First-principles data

| Crystal | Space group | Functional | Result |
|---|---|---|---|
| Pd4Sc5Si6 | Immm | DFT-r2SCAN | compliances at 0 K (S11) 6.38 1/TPa; compliances at 0 K (S22) 5.13 1/TPa; compliances at 0 K (S33) 5.95 1/TPa; compliances at 0 K (S12) -2.14 1/TPa; compliances at 0 K (S13) -1.43 1/TPa; compliances at 0 K (S23) -1.24 1/TPa |
| PtMn3 | P-4m2 | DFT-r2SCAN | compliances at 0 K (S11 + S12) 4.86 1/TPa; compliances at 0 K (S13) -2.20 1/TPa; compliances at 0 K (S33) 7.40 1/TPa |